DFT results

Within r2SCAN+rVV10, cubic BAs(110) with a cubic Ba2MgWO6(110) overlayer is found to have an interface separation energy of 0.84 J/m², a shortest film–substrate distance of 1.43 Å and an interface dipole potential of -1.85 eV.

Within r2SCAN, Al4BaAs2O12 in I4/m, #87 is found to have a r.m.s. amplitude of thermal vibration of O along the c-axis at T = 298 K of 0.058 Å and a root mean square atomic displacement (O, ⊥ c, 298 K) of 0.066 Å.

In2ZnLa8 in C2/m, #12 was studied in r2SCAN, where its average atomic basin volume of lanthanum from Bader analysis equals 30.8 Å³, its average atomic basin volume of zinc from Bader analysis equals 31.8 Å³ and its average atomic basin volume of indium from Bader analysis equals 39.7 Å³.

Within r2SCAN+rVV10, C13H15NOS2 in P21, #4 is found to have a C44 of 6.2 GPa, a C55 of 5.3 GPa, a C66 of 5.4 GPa, a C15 of -2.6 GPa, a C25 of 0.1 GPa and a C35 of 1.0 GPa.

Ir3NbY2 in P63/mmc, #194 was studied in r2SCAN, where its density of states at the Fermi level with spin-orbit coupling equals 0.69 per eV per atom and its SOC-corrected cohesive energy equals 6.48 eV/atom.

SnRhZnS4 in Imma, #74 was studied in r2SCAN, where its incompressibility equals 84 GPa.

Within r2SCAN, Ni2In-type FeMnGe in P63/mmc, #194 is found to have a per-atom electron population of the occupied Ge(4p) states of 3.3 and a mean energy of the filled germanium 4p states measured from the Fermi level of -4.38 eV.

F on O's site in BaSbO(BO3) in Pnma (site 4c at 0.41 0.25 0.58) was studied in r2SCAN with HSE06 band edges, where its zero-phonon line (ZPL) for hole capture at q = -1 equals 2.95 eV, its Franck-Condon shift d_FC for capture of a hole by a center of charge -1 equals 1.43 eV, its mean energy of the phonons coupled to hole capture by a centre of charge -1 equals 43 meV, its lower bound on the HR factor for hole capture at charge -1 equals 33.4, its classical hole capture barrier (q = -1) equals 0.41 eV and its peak emission energy E_em for hole capture at charge -1 (if radiative) equals 1.52 eV.

Within r2SCAN, PtNiLa3 in C2/m, #12 is found to have a magnetisation μ_0M of 0.037 T and a DOS spin polarization at E_F of -3 %.

Hg3VTe2F6 in C2/m was studied in HSE06, where its computed smallest valence-to-conduction band separation at the same k-point equals 3.10 eV and its computed fundamental gap including spin–orbit effects equals 3.06 eV.

Within r2SCAN, a (1 0 0)-oriented α-IrV surface (V termination above V and, on the other side, 2 Ir termination above V) is found to have a mean specific surface energy of 2.95 J/m² and a mean direction-averaged surface stress (tensile positive) of 2.4 N/m.

Ni2Mn3FeP6O24 in P1, #1 was studied in r2SCAN+U shifted to the HSE06 gap, where its computed offset of the absorption onset above the band gap equals 0.12 eV, its absorption threshold for vertical transitions at α = 10 μm⁻¹ equals 2.58 eV, its absorption coefficient at 589 nm from direct transitions equals 0.00 per μm and its ideal PCE at 0.5 μm absorber thickness (direct transitions only) equals 16.7 %.

RuNb3 in P4/mmm, #123 was studied in r2SCAN, where its incompressibility equals 215 GPa.

Within r2SCAN, AuPdNaO4 in Imma, #74 is found to have a valence-band separation E_v1 − E_v2 of 0.06 eV.

SnCs2Cl4IBr in I4mm, #107 was studied in PBEsol+D3(BJ)-ATM, where its incompressibility equals 16 GPa.

Mg6AgGa3 in P21/m was studied in r2SCAN, where its distance between the nearest magnesium and silver atoms equals 2.80 Å and its distance between the nearest magnesium and gallium atoms equals 2.83 Å.

The (001) surface of Ba2Mn2As2O in C2/m (ending in Ba over As) was studied in r2SCAN, where its surface energy equals 0.48 J/m².

Al8V in I4/mmm, #139 was studied in r2SCAN, where its DOS at the Fermi level equals 0.49 per eV per atom.

Within r2SCAN, LaZr2Fe9 in R-3m is found to have a magnetisation μ_0M of 1.18 T and a DOS spin polarization at E_F of -43 %.

NaAgGaF6 in P42nm was studied in r2SCAN, where its E above hull equals 39 meV/atom, its cohesive energy per atom equals 3.73 eV/atom and its volumetric mass density equals 4.48 g/cm^3.

Within LDA, InAuTi in F-43m, #216 is found to have a computed band-gap energy of 0.47 eV.

Within r2SCAN, K3Li2F6 in Fmmm is found to have a distance between the nearest lithium and fluorine atoms of 1.84 Å and a distance between the nearest potassium and fluorine atoms of 2.61 Å.

Hf3Mo3As2P in P-62m was studied in r2SCAN, where its bulk resistivity times mean free path along the axis where the product is largest equals 47.3 ×10⁻¹⁶ Ω m².

SnSrGe in P63/mmc, #194 was studied in r2SCAN, where its density of states at the Fermi level with spin-orbit coupling equals 0.13 per eV per atom.